Simulation summary

r2SCAN meta-GGA gives Br₆MgRbSc [#149] a volume of the conventional unit cell of 317.4 Å³, a number of formula units Z of 1 and a volume per atom of 35.26 Å³. SevenNet-0 (machine-learned potential) predicts that BrKPdS₆ [#149] has a volume of the conventional unit cell (9 atoms) of 323.0 Å³ and a volume per atom of 35.88 Å³. DFT (PBEsol) predicts that ordered PbHf₀.₅Zr₂.₅O₇ [#6] has a volume of the conventional unit cell of 321.3 Å³ and a number of atoms in the cell of 22. PBEsol0 gives As₂Ga₅N₃ [#160] a volume of the conventional unit cell (hexagonal axes, 30 atoms) of 451.5 Å³. DFT-LDA predicts that Ba₂H₆Ni [#225] has a volume of the conventional unit cell (Z = 4) of 453.2 Å³. SevenNet-0 (machine-learned potential) predicts that C₃Ta₂Zr [#71] has a volume of the conventional unit cell (Z = 2) of 141.5 Å³. CHGNet 0.3.0 (machine-learned potential) predicts that HfZr3O8 [C2/m] has a volume of the conventional unit cell of 316.3 Å³ and a number of formula units Z of 2. r2SCAN meta-GGA gives BaAu2HfS4 [I222] a volume of the conventional unit cell of 419.1 Å³, a number of atoms in the cell of 16 and a volume per atom of 26.19 Å³.